PBEsol+DMFT at 600 K with a fixed double counting, paramagnetic gives CuCo3Ru4O12 (space group Im-3) (double counting: fixed, kelvin: 600) a paramagnetic DMFT band gap of 0.0 eV, a max. long-lived local moment m_z (DMFT, PM phase) of 2.3 μB and a largest DMFT instantaneous on-site magnetic moment (z component) of 2.42 μB.
PBEsol+DMFT at 600 K with a fixed double counting, paramagnetic gives Fe₇GaRh₂ (space group P4/mmm) (double counting: fixed, kelvin: 600) a paramagnetic DMFT band gap of 0.0 eV, a max. long-lived local moment m_z (DMFT, PM phase) of 2.6 μB and a largest DMFT instantaneous on-site magnetic moment (z component) of 2.79 μB.
PBEsol+DMFT at 600 K with a fixed double counting, paramagnetic predicts that L10-ordered IrMn (double counting: fixed, kelvin: 600) has a paramagnetic DMFT band gap of 0.0 eV, a max. long-lived local moment m_z (DMFT, PM phase) of 2.9 μB and a largest DMFT instantaneous on-site magnetic moment (z component) of 3.28 μB.
PBEsol+DMFT at 600 K, paramagnetic predicts that MgO₃V (space group R-3) (double counting: following, kelvin: 600) has a paramagnetic DMFT band gap of 0.0 eV, a max. long-lived local moment m_z (DMFT, PM phase) of 0.9 μB and a largest DMFT instantaneous on-site magnetic moment (z component) of 1.53 μB.